Simulation summary

Y₄As₃S in Cmmm by HISS → unit cell volume (16 atoms) 378.0 Å³
Fe5BSi2 in I4/mcm by PBE → unit cell volume (32 atoms) 333.1 Å³
AlCoSi₂ in I4̄m2 by r2SCAN → unit cell volume (Z = 4) 227.5 Å³
Co₄MnPr in Cmmm by r2SCAN → unit cell volume (12 atoms) 183.6 Å³
Si₅GeN₈ in Pm by PBE → unit cell volume 153.4 Å³, number of formula units Z 1
Pb₃Pd₂ in P3̄m1 by PBEsol → unit cell volume (5 atoms) 115.7 Å³, volume per atom 23.14 Å³
NiLuC₂ in P4/nmm by PET-OMat-S (machine-learned potential) → unit cell volume 88.12 Å³, number of atoms in the cell 8
ScLuSi₂O₇ in C2 by SevenNet-0+D3(BJ) (machine-learned potential) → unit cell volume (22 atoms) 264.4 Å³